Simulation summary

CeNiZn (P-62m) | r2SCAN | mean Bader basin volume (Ce) 20.3 Å³ | mean Bader basin volume (Ni) 17.2 Å³ | mean Bader basin volume (Zn) 16.5 Å³
C1 F2 Gd1 Y1 (P3m1) | r2SCAN | electron density of states mass 1.3 m_e | effective density of conduction states at 300 K 3.7e+19 per cm³ | distance to the next conduction band of its spin 0.01 eV | hole mass 3.1 m_e | hole density of states mass 10 m_e | effective density of valence states at 300 K 8.1e+20 per cm³
ZnNi9O10 (P-1), at 300 K | r2SCAN+U | lattice thermal conductivity (a) 21 W/(m K) | lattice thermal conductivity (b) 22 W/(m K) | lattice thermal conductivity (c) 20 W/(m K)
Co3 Pd3 Pt2 (Cmmm) | r2SCAN | plasma frequency 5.69 eV | rms Fermi velocity 5.67 ×10⁵ m/s | resistivity times mean free path 10.5 ×10⁻¹⁶ Ω m² | lowest plasma frequency 5.32 eV | highest plasma frequency 6.02 eV | resistivity times mean free path along best axis 9.24 ×10⁻¹⁶ Ω m²
BaMg3GeN4 (Cm) | r2SCAN (remark: signs depend on the cell's orientation) | second-harmonic coefficient (d31) -10.1 pm/V | second-harmonic coefficient (d12) -9.65 pm/V | second-harmonic coefficient (d13) 7.33 pm/V | second-harmonic coefficient (d33) -4.23 pm/V | second-harmonic coefficient (d32) -1.89 pm/V | second-harmonic coefficient (d11) 1.49 pm/V
As1 Ba3 La3 P2 Se3 (Cm) | MACE-MPA-0 (machine-learned potential) | shear modulus (Hill average) 30.50 GPa | Young's modulus (Hill average) 76.46 GPa | highest zone-centre vibration of the computed cell 210.3 cm⁻¹ | energy of mixing from BaLaPSe and BaLaAsSe in the R3m structure -0.123 meV/atom | Poisson's ratio (Hill average) 0.253 | longitudinal speed of sound in a polycrystal 4.256 km/s
Au2 Cu1 Sn3 (R3̄c) | HSE06 (remark: without LO-TO splitting) | top optical phonon 201 cm⁻¹
Y2WO6 (P2/c), at 300 K | r2SCAN | cubic forces at classical thermal displacements percent of harmonic 13 | four phonon percent of heat carrying phonons scattering 3 | tunnelling percent of conductivity 11
C₂₀H₁₅N₃O₂ (P1̄) | r2SCAN+rVV10 | mean electron mass 16.00 electron masses
K1 Mg1 O9 P3 (P6̄c2) | r2SCAN | hole mass (in the ab plane) 7.9 m_e | hole mass (along c) 1.6 m_e
Au2 Cu1 Pt1 (Cmmm) | MS2 | volume 15 Å³ per atom
Al2 As1 Ga1 P2 (P3m1) | r2SCAN | lattice constant a 3.914 Å | lattice constant c 9.582 Å | density 3.404 g/cm³ | mean distance to the nearest neighbour 2.380 Å | shortest distance from Ga to its first shell of neighbours 2.387 Å | longest distance from Ga to its first shell of neighbours 2.450 Å